Calculated properties

DFT (r2SCAN) predicts that ZnPd4Sc5 (P4/mmm, no. 123) has a dip position in the reflection spectrum of 420 nm and a R_min at the reflectivity dip of 27 %.
DFT (r2SCAN) predicts that AlNi3Y2 (P6_3/mmc, no. 194) has a dip position in the reflection spectrum of 720 nm and a R_min at the reflectivity dip of 59 %.
DFT (r2SCAN) predicts that Rh8Ru (I4/mmm, no. 139) has a dip position in the reflection spectrum of 410 nm and a R_min at the reflectivity dip of 75 %.
DFT (r2SCAN) predicts that NiV2Se4 (C2/m) has a dip position in the reflection spectrum of 520 nm and a R_min at the reflectivity dip of 34 %.
DFT (r2SCAN) gives Sc3Ni2Au (P4/mmm) a dip position in the reflection spectrum of 570 nm and a R_min at the reflectivity dip of 32 %.
DFT (r2SCAN) gives Ba3Pd9SbP2 (P-3m1) a dip position in the reflection spectrum of 620 nm and a R_min at the reflectivity dip of 34 %.
DFT (r2SCAN) predicts that PtRhMg4Si2 (P-6m2, no. 187) has a dip position in the reflection spectrum of 690 nm and a R_min at the reflectivity dip of 43 %.
DFT (r2SCAN) predicts that Na3Ba7Pd2 (Cmmm) has a dip position in the reflection spectrum of 490 nm and a R_min at the reflectivity dip of 35 %.